C10H16O2 in Cc / HSE06 / calculated band gap: 5.29 eV